DFT results

G₀W₀@HSE06 run on Fe5Li3O8 (C2/m), start: HSE06 finished: CBM exchange splitting (G0W0, HSE06 starting point) = 2.87 eV, VBM exchange splitting ΔE_ex (G₀W₀/HSE06) = 0.74 eV
G₀W₀@HSE06 run on CrKSe (P4/nmm), start: HSE06 finished: CBM exchange splitting (G0W0, HSE06 starting point) = 0.00 eV, VBM exchange splitting ΔE_ex (G₀W₀/HSE06) = 0.00 eV